compound & symmetry & method & average on-site force constant of Ba [N/m] & average on-site force constant of O [N/m] \\
\hline
BaO$_2$ (barium oxide) & Pnma, No. 62 & r²SCAN & 106 & 175 \\